Computed values

Calculations on Na$_2$LiCdF$_6$ (sodium lithium cadmium fluoride) (P2$_1$/c) with r²SCAN yield an E above hull of 50 meV atom⁻¹, a cohesive energy of the solid of 3.53 eV atom⁻¹ and a ρ$_{calc}$ of 3.82 g/cc.
With r2SCAN+U, we obtain for LaMoO$_4$ (lanthanum molybdenum oxide) (Cmcm) an E above hull of 54 meV atom⁻¹ and a ρ$_{calc}$ of 5.42 g/cc.
With r2SCAN+rVV10, we obtain for Rb$_3$Y$_2$PaTe$_6$ (rubidium yttrium protactinium telluride) (C2/m) an E above hull of 20 meV atom⁻¹, a cohesive energy of the solid of 4.23 eV atom⁻¹, a ρ$_{calc}$ of 5.33 g/cc and a formation energy with SOC of -1.460 eV atom⁻¹.
Calculations on ordered PuOBr$_{0.5}$Cl$_{0.5}$ (P4mm) with r2SCAN+rVV10 yield an E above hull of 0.0 meV atom⁻¹, a cohesive energy of the solid of 5.70 eV atom⁻¹, a ρ$_{calc}$ of 9.23 g/cc and a formation energy with SOC of -3.026 eV atom⁻¹.
Experiment gives CsTiO5As (Pna21) a density of 4.511 g/cm³ (single crystal). With r²SCAN, we obtain for CTA (CsTiO$_5$As) an E above hull of 0.0 meV atom⁻¹, a cohesive energy of the solid of 5.14 eV atom⁻¹ and a ρ$_{calc}$ of 4.49 g/cc.
With r2SCAN+rVV10, we obtain for TaBr$_4$F$_6$ (P2$_1$/c) an E above hull of 0.0 meV atom⁻¹, a cohesive energy of the solid of 3.82 eV atom⁻¹, a ρ$_{calc}$ of 4.68 g/cc and a formation energy with SOC of -2.044 eV atom⁻¹.
With r²SCAN, we obtain for ScNaSiS$_4$ (P2$_1$/m) an E above hull of 53 meV atom⁻¹, a cohesive energy of the solid of 4.51 eV atom⁻¹ and a ρ$_{calc}$ of 2.48 g/cc.
With r2SCAN+rVV10, we obtain for Cs$_2$BaPb$_2$Se$_4$ (cesium barium lead selenide) (C2/m) an E above hull of 12 meV atom⁻¹, a cohesive energy of the solid of 3.60 eV atom⁻¹, a ρ$_{calc}$ of 5.62 g/cc and a formation energy with SOC of -1.259 eV atom⁻¹.